- Be [P63/mmc]: r2SCAN meta-GGA volume of the conventional unit cell 15.83 Å³, number of atoms in the cell 2, volume per atom 7.917 Å³
- Al1 Zn15 [P-6m2]: r2SCAN+rVV10 unit-cell volume 229.8 Å³, number of formula units Z 1, volume per atom 14.36 Å³
- Al1 O6 Sc3 [Cm]: MACE-MPA-0 (machine-learned potential) unit cell volume (20 atoms) 247.8 Å³
- Al1 C2 Mo1 Ti2 [P63mc]: DFT (PBE) unit cell volume 149.7 Å³, number of atoms in the cell 12
- Co1 Ge1 Hf4 [I422]: r2SCAN meta-GGA cell volume V (12 atoms) 223.8 Å³
- Cl10 Cs4 Mg3 [I4/mmm]: r2SCAN+rVV10 unit-cell volume (Z = 2) 940.8 Å³, volume per atom 27.67 Å³
- Sn1 Te2 [P-3m1]: DFT-LDA cell volume 88.84 Å³, number of formula units Z 1, volume per atom 29.61 Å³
- C1 Co1 La2 Pt1 [P4/mmm]: r2SCAN meta-GGA cell volume (5 atoms) 101.1 Å³
- Cd3 S1 Te2 [Imm2]: r2SCAN meta-GGA volume of the unit cell 379.5 Å³, number of formula units Z 2
- Cd1 I4 Na2 [I-42m]: HSE06 hybrid DFT volume of the unit cell 683.9 Å³, number of atoms in the cell 14, volume per atom 48.85 Å³
- Ba1 Ru2 Sb2 [I4/mmm]: r2SCAN meta-GGA conventional cell volume (Z = 2) 246.4 Å³, volume per atom 24.64 Å³
- pyrochlore Mn2In2O7: r2SCAN meta-GGA cell volume 917.8 Å³, number of atoms in the cell 88
- Na3 Nb1 S3 Se1 [R3m]: r2SCAN+D3 conventional cell volume (hexagonal axes, 24 atoms) 546.5 Å³
- CuBeBSe3 [C2221]: HSE06 hybrid DFT unit cell volume (Z = 4) 407.8 Å³
- Se2 Sn3 Te1 [P2/m]: PET-OMAD-S (machine-learned potential) volume of the conventional unit cell 335.4 Å³, number of atoms in the cell 12, volume per atom 27.95 Å³
- K2TlBr3 [Immm]: PET-OMat-S (machine-learned potential) cell volume V (12 atoms) 457.6 Å³
- W6Ge [P4/nmm]: r2SCAN meta-GGA unit-cell volume 450.8 Å³, number of atoms in the cell 28
- C1 Hf3 N3 Ta1 [Immm]: r2SCAN meta-GGA unit-cell volume (16 atoms) 184.2 Å³
- NaPb3SbS5 [P1]: r2SCAN+rVV10 volume of the conventional unit cell 253.4 Å³, number of atoms in the cell 10
- ordered In0.75Ga0.25Te0.5Se0.5 [C2]: r2SCAN meta-GGA volume of the unit cell 490.1 Å³, number of atoms in the cell 16
- alpha-Ta5Si3 [I4/mcm]: r2SCAN+rVV10 cell volume 502.1 Å³, number of atoms in the cell 32
- Ga1 Lu1 O3 [P63cm]: r2SCAN+rVV10 volume of the conventional unit cell (30 atoms) 354.0 Å³, volume per atom 11.80 Å³
- Ga2 Na3 O12 P3 [Ia-3d]: r2SCAN meta-GGA unit cell volume (160 atoms) 1619 Å³, volume per atom 10.12 Å³
- O4 Si1 Zn2 [Pbam]: r2SCAN meta-GGA volume of the unit cell 127.3 Å³, number of atoms in the cell 14